formula, symmetry, method, result
monoclinic Pd8SbTe2, C2/m, r2SCAN, principal EFG component Vzz at the Sb site -5.91 ×10²¹ V/m²; EFG asymmetry (Sb) 0.78; unsigned quadrupole coupling constant (QCC) of Sb 77.6 MHz; highest Sb NQR frequency 21.3 MHz; principal EFG component Vzz at the Te site -6.43 ×10²¹ V/m²; EFG asymmetry (Te) 0.15
Zr6Sb2N, C2/m, r2SCAN, principal EFG component Vzz at the Sb site 6.35 ×10²¹ V/m²; EFG asymmetry (Sb) 0.02; unsigned quadrupole coupling constant (QCC) of Sb 83.3 MHz; highest Sb NQR frequency 25.0 MHz; principal EFG component Vzz at the N site 1.02 ×10²¹ V/m²; EFG asymmetry (N) 0.43
YPd2Ga3, P6/mmm, r2SCAN, principal EFG component Vzz at the Ga site -7.20 ×10²¹ V/m²; EFG asymmetry (Ga) 0.10; unsigned quadrupole coupling constant (QCC) of Ga 29.8 MHz; highest Ga NQR frequency 14.9 MHz
YAu3Zn9, C2/m, r2SCAN, principal EFG component Vzz at the Y site 1.22 ×10²¹ V/m²
hexagonal Ti2Zr3Ge3, P63/mcm, r2SCAN, principal EFG component Vzz at the Zr site -5.22 ×10²¹ V/m²; EFG asymmetry (Zr) 0.42; unsigned quadrupole coupling constant (QCC) of Zr 22.2 MHz; highest Zr NQR frequency 6.45 MHz; principal EFG component Vzz at the Ti site -1.10 ×10²¹ V/m²; EFG asymmetry (Ti) 0.00
Gd2AlSiI2, P3m1, r2SCAN+rVV10, principal EFG component Vzz at the Al site -1.42 ×10²¹ V/m²; EFG asymmetry (Al) 0.04; unsigned quadrupole coupling constant (QCC) of Al 5.04 MHz; highest Al NQR frequency 1.51 MHz; principal EFG component Vzz at the Si site -0.78 ×10²¹ V/m²; EFG asymmetry (Si) 0.03
Y2ScPd2, P4/mbm, r2SCAN, principal EFG component Vzz at the Pd site -4.26 ×10²¹ V/m²; EFG asymmetry (Pd) 0.77; unsigned quadrupole coupling constant (QCC) of Pd 68.0 MHz; highest Pd NQR frequency 18.7 MHz
rhombohedral PbCs6I8, R-3, r2SCAN+rVV10, principal EFG component Vzz at the Cs site 2.60 ×10²¹ V/m²; EFG asymmetry (Cs) 0.77; unsigned quadrupole coupling constant (QCC) of Cs 0.215 MHz; highest Cs NQR frequency 0.043 MHz; principal EFG component Vzz at the Pb site 1.51 ×10²¹ V/m²; EFG asymmetry (Pb) 0.00
Mg2TiRh4In, P4/mmm, r2SCAN, principal EFG component Vzz at the In site 0.96 ×10²¹ V/m²; EFG asymmetry (In) 0.00; unsigned quadrupole coupling constant (QCC) of In 17.9 MHz; highest In NQR frequency 2.99 MHz
Y6As3P2S, C2/m, r2SCAN, principal EFG component Vzz at the P site -0.41 ×10²¹ V/m²; EFG asymmetry (P) 0.69; principal EFG component Vzz at the S site 0.79 ×10²¹ V/m²; EFG asymmetry (S) 0.82; unsigned quadrupole coupling constant (QCC) of S 1.33 MHz; highest S NQR frequency 0.734 MHz
orthorhombic Pd4SbAs, Cmc21, r2SCAN, principal EFG component Vzz at the Sb site 14.7 ×10²¹ V/m²; EFG asymmetry (Sb) 0.15; unsigned quadrupole coupling constant (QCC) of Sb 193 MHz; highest Sb NQR frequency 57.6 MHz; principal EFG component Vzz at the As site -4.76 ×10²¹ V/m²; EFG asymmetry (As) 0.97
orthorhombic VPbKO4, Pnma, r2SCAN, principal EFG component Vzz at the K site 0.46 ×10²¹ V/m²; EFG asymmetry (K) 0.12; unsigned quadrupole coupling constant (QCC) of K 0.669 MHz; highest K NQR frequency 0.335 MHz; principal EFG component Vzz at the Pb site -19.4 ×10²¹ V/m²; EFG asymmetry (Pb) 0.49
tetragonal Ag2NaPSe4, I-42m, r2SCAN+rVV10, principal EFG component Vzz at the P site 0.72 ×10²¹ V/m²; EFG asymmetry (P) 0.00; principal EFG component Vzz at the Se site 44.3 ×10²¹ V/m²; EFG asymmetry (Se) 0.36
tetragonal In2BiTe4, I4/m, r2SCAN+rVV10, principal EFG component Vzz at the Bi site -57.5 ×10²¹ V/m²; EFG asymmetry (Bi) 0.00; unsigned quadrupole coupling constant (QCC) of Bi 587 MHz; highest Bi NQR frequency 97.9 MHz; principal EFG component Vzz at the In site -2.50 ×10²¹ V/m²; EFG asymmetry (In) 0.02
orthorhombic Cu3Pd2La3, Cmcm, r2SCAN, principal EFG component Vzz at the Pd site -9.81 ×10²¹ V/m²; EFG asymmetry (Pd) 0.94; unsigned quadrupole coupling constant (QCC) of Pd 157 MHz; highest Pd NQR frequency 41.8 MHz
cubic NiSbP, P213, r2SCAN, principal EFG component Vzz at the Ni site -2.11 ×10²¹ V/m²; EFG asymmetry (Ni) 0.00; unsigned quadrupole coupling constant (QCC) of Ni 8.25 MHz; highest Ni NQR frequency 4.12 MHz; principal EFG component Vzz at the Sb site 9.84 ×10²¹ V/m²; EFG asymmetry (Sb) 0.00
orthorhombic Pt2TaMg, Pmm2, r2SCAN, principal EFG component Vzz at the Mg site 0.99 ×10²¹ V/m²; EFG asymmetry (Mg) 0.69; unsigned quadrupole coupling constant (QCC) of Mg 4.76 MHz; highest Mg NQR frequency 1.33 MHz; principal EFG component Vzz at the Ta site -13.2 ×10²¹ V/m²; EFG asymmetry (Ta) 0.11
tetragonal RuLi2O4, P4122, r2SCAN, principal EFG component Vzz at the Ru site -9.06 ×10²¹ V/m²; EFG asymmetry (Ru) 0.46; unsigned quadrupole coupling constant (QCC) of Ru 101 MHz; highest Ru NQR frequency 29.1 MHz
orthorhombic GaCo5La5, Cmcm, r2SCAN, principal EFG component Vzz at the Ga site 9.43 ×10²¹ V/m²; EFG asymmetry (Ga) 0.98; unsigned quadrupole coupling constant (QCC) of Ga 39.0 MHz; highest Ga NQR frequency 22.4 MHz
rhombohedral Al2Ga2Ag, R-3m, r2SCAN, principal EFG component Vzz at the Al site 0.13 ×10²¹ V/m²; EFG asymmetry (Al) 0.00; unsigned quadrupole coupling constant (QCC) of Al 0.475 MHz; highest Al NQR frequency 0.143 MHz
tetragonal Ni2TiCa, P4/mmm, r2SCAN, principal EFG component Vzz at the Ca site -4.90 ×10²¹ V/m²; EFG asymmetry (Ca) 0.00; unsigned quadrupole coupling constant (QCC) of Ca 4.83 MHz; highest Ca NQR frequency 1.04 MHz; principal EFG component Vzz at the Ti site 3.51 ×10²¹ V/m²; EFG asymmetry (Ti) 0.00
monoclinic ThCaRb2Se4, P2/m, r2SCAN+rVV10, principal EFG component Vzz at the Ca site 0.88 ×10²¹ V/m²; EFG asymmetry (Ca) 0.24; unsigned quadrupole coupling constant (QCC) of Ca 0.867 MHz; highest Ca NQR frequency 0.185 MHz; principal EFG component Vzz at the Th site 15.8 ×10²¹ V/m²; EFG asymmetry (Th) 0.97
VMnAl, P4/nmm, r2SCAN, principal EFG component Vzz at the V site 1.97 ×10²¹ V/m²; EFG asymmetry (V) 0.00; unsigned quadrupole coupling constant (QCC) of V 2.48 MHz; highest V NQR frequency 0.531 MHz; principal EFG component Vzz at the Mn site -0.41 ×10²¹ V/m²; EFG asymmetry (Mn) 0.00
orthorhombic CdSrBaSb2, Cmc21, r2SCAN+rVV10, principal EFG component Vzz at the Ba site 5.42 ×10²¹ V/m²; EFG asymmetry (Ba) 0.24; unsigned quadrupole coupling constant (QCC) of Ba 30.9 MHz; highest Ba NQR frequency 15.6 MHz; principal EFG component Vzz at the Sr site 2.49 ×10²¹ V/m²; EFG asymmetry (Sr) 0.17